Simulation summary

[r²SCAN+rVV10] MgNi₅As₄ (P3̄m1): unit cell volume = 148.6 Å³, number of formula units Z = 1
[DFT-r2SCAN] aluminium monoxycarbide (Al₂CO) (Pna2₁): unit cell volume (Z = 4) = 177.9 Å³
[HISS] Pd₂Au₂Zn (I4/mmm): unit cell volume (10 atoms) = 156.0 Å³
[DFT-r2SCAN] Rh₂PtAl₃ (P4/mmm): unit cell volume = 81.72 Å³, number of atoms in the cell = 6
[DFT-r2SCAN] CaMgZn₂In (I4̄m2): unit cell volume (10 atoms) = 220.9 Å³
[PET-OMAD-S (machine-learned potential)] Al₃B₃N₄As₂ (P3m1): unit cell volume (12 atoms) = 130.2 Å³, volume per atom = 10.85 Å³
[DFT-r2SCAN] MnCu₄Sn (F4̄3m): unit cell volume (24 atoms) = 332.2 Å³
[DFT-r2SCAN] HfPdAl₂ (Cmcm): unit cell volume = 268.0 Å³, number of formula units Z = 4, volume per atom = 16.75 Å³
[BEEF-vdW] YNiAl (P6̄2m): unit cell volume = 165.5 Å³, number of formula units Z = 3
[DFT-r2SCAN] RuNbN₂ (P2/m): unit cell volume (12 atoms) = 123.1 Å³, volume per atom = 10.26 Å³
[DFT-r2SCAN] Th₄GeSe₃ (I4/mmm): unit cell volume (16 atoms) = 429.0 Å³
[MACE-MPA-0 (machine-learned potential)] Sc2O3 (P42/mcm): unit cell volume (10 atoms) = 134.9 Å³